Computed values

Within r²SCAN+U, CoNiLa2O6 (P21/c, No. 14) is found to have a bulk/shear modulus ratio of 2.32, a longitudinal wave velocity of 6.07 km/s, a shear-wave speed cs of 3.17 km/s, an average speed of sound of 3.55 km/s, a Debye temperature TD of 469 K and a κL,min of 1.4 W/mK.
Pt5RhNi2 (Pbam, No. 55) was studied in r2SCAN, where its ⟨V_Bader⟩(Ni) equals 9.9 Å3, its ⟨V_Bader⟩(Rh) equals 13.7 Å3 and its ⟨V_Bader⟩(Pt) equals 15.9 Å3.
Within HSE06, the (11-20) Co2BaF6 surface (P-31m, No. 162) (slab thickness = 5.3 Å) is found to have a maximum local spin moment of 2.653 μ_B.
Within r²SCAN+rVV10, C9H11AlO2Se (P-1, No. 2) is found to have an elastic constant C11 of 17.3 GPa, an elastic constant C12 of 9.2 GPa, an elastic constant C13 of 7.5 GPa, an elastic constant C22 of 14.7 GPa, an elastic constant C23 of 5.4 GPa and an elastic constant C33 of 17.1 GPa.
Within r2SCAN, BeCdO2 (I-42d, No. 122) is found to have an ordinary refractive index of 2.067 and a nc of 2.048.
MgPb2SnSe4 (C2/m) was studied in HSE06, where its lowest optical-branch frequency at the BZ center (negative for an imaginary mode) equals 46.26 1/cm.
Within r2SCAN, ZnPdIrHf (F-43m, No. 216) is found to have a σ_abs/V for a small spherical nanoparticle in water at λ = 400–700 nm of 19 μm²/μm³ and a σ_abs/V for a small spherical nanoparticle in water at λ = 700–1350 nm of 5.9 μm²/μm³.
Within r2SCAN, Sc6Se2S (P21/c) is found to have a compression modulus of 76 GPa.
Ca2InSn (P4/mmm) was studied in r2SCAN, where its electronic density of states at the Fermi level N(EF) equals 0.45 per eV per atom.
amorphous In49Sn37Si14 oxide was studied in r²SCAN+rVV10 (remark: a learned potential made the glass), where its cv (harmonic, 100 K) equals 0.167 kJ/(kg K), its cv (harmonic, 150 K) equals 0.245 kJ/(kg K), its cv (harmonic, 200 K) equals 0.306 kJ/(kg K), its cv (harmonic, 250 K) equals 0.353 kJ/(kg K), its cv (harmonic, 300 K) equals 0.387 kJ/(kg K) and its cv (harmonic, 400 K) equals 0.433 kJ/(kg K).
Al on Zn's site in MgCd2ZnTe4 (I-4) (in the growth that favours it most) was studied in r²SCAN+rVV10 with HSE06 band edges, where its defect formation energy at mid-gap equals -0.07 eV.
Within r2SCAN, In4NiSr (Cmcm, No. 63) is found to have a Re εr at 633 nm wavelength of -12 and an imaginary dielectric function ε2(633 nm) of 20.